First-principles data

According to r²SCAN+rVV10, CuPd(110) on C-ended WC(0001) (tungsten carbide structure) has a reversible work per unit area to separate the interface into two free surfaces of 4.56 J/m², an adhesion work (no more than twice the surface energy of the metal) of 3.90 J/m², a Young's contact angle of 0 ° and an interface spacing of 1.54 Å.
At the r²SCAN+rVV10 level, NbC(100) deposited on BaSnF₆(101̄0) (remark: this method failed a lab check: work of separation) shows a work per unit area to separate the interface into two free surfaces of 0.757 J/m².